1. RbAuC2 in P4/mmm, No. 123: r2SCAN cell volume (Z = 1) 104.9 Å³
2. NaSbSe2 in C2/c, No. 15: HSE06 cell volume 441.8 Å³, number of formula units Z 4
3. BaPbTi2O6 in Amm2, No. 38: PBE cell volume (Z = 2) 266.0 Å³
4. YLuFe2CGe2 in Cm: PET-OMat-S (machine-learned potential) cell volume (Z = 2) 221.1 Å³
5. Ru2GeSi in P21, No. 4: PBEsol cell volume 108.0 Å³, number of formula units Z 2
6. Sc2V2O7 in Fd-3m, No. 227: r2SCAN cell volume (Z = 8) 909.0 Å³
7. AgFeI4 in I-4: AM05 (remark: not the ground state) cell volume 441.6 Å³, number of atoms in the cell 12
8. MnIrCoSn in F-43m, No. 216: CHGNet 0.3.0 (machine-learned potential) cell volume (16 atoms) 235.5 Å³
9. Au2S in Pn-3m: r2SCAN cell volume 146.9 Å³, number of atoms in the cell 6
10. Fe7SnAl4 in P-3m1, No. 164: HSE06 cell volume 164.5 Å³, number of formula units Z 1, volume per atom 13.71 Å³
11. Cs4Na2Se3 in Cmcm, No. 63: PBE cell volume 1581 Å³, number of atoms in the cell 36
12. YScAlN3 in C2/m, No. 12: PET-OMAD-S (machine-learned potential) cell volume 277.1 Å³, number of atoms in the cell 24